Computed values

## Zn5RhLa6 in #71
r²SCAN results
energy above hull: 22 meV/atom
cohesive energy: 3.43 eV/atom
states at Fermi level: 0.69 per eV per atom
unenhanced Sommerfeld coefficient: 19.6 mJ/(mol K²)
density: 6.78 g/cm³

## ordered Ba0.5Sr0.5Cu in #164
r²SCAN+rVV10 results
energy above hull: 8 meV/atom
cohesive energy: 3.14 eV/atom
states at Fermi level: 0.58 per eV per atom
unenhanced Sommerfeld coefficient: 2.72 mJ/(mol K²)
density: 4.48 g/cm³

## BiSnLa2 in #63
r²SCAN+rVV10 results
energy above hull: 26 meV/atom
cohesive energy: 4.72 eV/atom
states at Fermi level: 0.50 per eV per atom
unenhanced Sommerfeld coefficient: 4.68 mJ/(mol K²)
density: 7.34 g/cm³
formation energy with spin-orbit coupling: -1.097 eV/atom

## Am2O2I in #12
r²SCAN results
energy above hull: 0.0 meV/atom
cohesive energy: 5.07 eV/atom
states at Fermi level: 0.41 per eV per atom
unenhanced Sommerfeld coefficient: 4.85 mJ/(mol K²)
density: 9.50 g/cm³
formation energy with spin-orbit coupling: -2.778 eV/atom

## SnMgRbTe3 in #11
r²SCAN+rVV10 results
energy above hull: 81 meV/atom
cohesive energy: 3.03 eV/atom
states at Fermi level: 0.34 per eV per atom
unenhanced Sommerfeld coefficient: 4.80 mJ/(mol K²)
density: 4.64 g/cm³
formation energy with spin-orbit coupling: -0.748 eV/atom

## Re2Ce2Si2C in #12
r²SCAN results
energy above hull: 0.0 meV/atom
cohesive energy: 6.33 eV/atom
states at Fermi level: 0.73 per eV per atom
unenhanced Sommerfeld coefficient: 12.11 mJ/(mol K²)
density: 9.38 g/cm³
formation energy with spin-orbit coupling: -0.610 eV/atom

## Ga2PdSr in #63
r²SCAN results
energy above hull: 41 meV/atom
cohesive energy: 3.56 eV/atom
states at Fermi level: 0.45 per eV per atom
unenhanced Sommerfeld coefficient: 4.28 mJ/(mol K²)
density: 6.36 g/cm³

## Y4AsTeSe2 in #10
r²SCAN+rVV10 results
energy above hull: 36 meV/atom
cohesive energy: 5.43 eV/atom
states at Fermi level: 0.38 per eV per atom
unenhanced Sommerfeld coefficient: 7.20 mJ/(mol K²)
density: 5.89 g/cm³
formation energy with spin-orbit coupling: -1.889 eV/atom

## NaY3Te4 in Cmmm
r²SCAN+rVV10 results
energy above hull: 6 meV/atom
cohesive energy: 4.59 eV/atom
states at Fermi level: 0.38 per eV per atom
unenhanced Sommerfeld coefficient: 7.12 mJ/(mol K²)
density: 5.65 g/cm³
formation energy with spin-orbit coupling: -1.563 eV/atom

## AlY3N in #63
r²SCAN results
energy above hull: 97 meV/atom
cohesive energy: 5.11 eV/atom
states at Fermi level: 0.37 per eV per atom
unenhanced Sommerfeld coefficient: 4.35 mJ/(mol K²)
density: 4.62 g/cm³

## Rh5InGa4 in P4/mmm
r²SCAN results
energy above hull: 0.0 meV/atom
cohesive energy: 4.79 eV/atom
states at Fermi level: 0.26 per eV per atom
unenhanced Sommerfeld coefficient: 6.2 mJ/(mol K²)
density: 10.67 g/cm³

## Sn4Mg2Ba in #71
r²SCAN results
energy above hull: 91 meV/atom
cohesive energy: 2.97 eV/atom
states at Fermi level: 0.26 per eV per atom
unenhanced Sommerfeld coefficient: 4.27 mJ/(mol K²)
density: 5.21 g/cm³
formation energy with spin-orbit coupling: -0.325 eV/atom